| Compound | Symmetry | System | Theory | Remark | Result |
|---|---|---|---|---|---|
| SiB3 | Imma | N on Si's site, site 8i at 0.23 0.25 0.56, in the growth that favours it most | r2SCAN with HSE06 band edges | further charges may be stable | ΔHf (EF = E_VBM + Eg/2) 3.47 eV |
| beta-AgVO3 | Cm, No. 8 | vanadium self-interstitial | r2SCAN with HSE06 band edges | - | ZPL energy for hole capture by the +1 charge state 1.58 eV; reorganization energy for hole capture by the q = +1 defect 0.35 eV; mean energy of the phonons coupled to hole capture by a centre of charge +1 62 meV; classical activation barrier to radiationless hole capture at a centre of charge +1 1.10 eV; PL band maximum ħω_max for radiative capture of a VBM hole in charge state +1 1.24 eV; 300 K emission peak width (FWHM) for capture of a VBM hole by the +1 charge state 0.38 eV |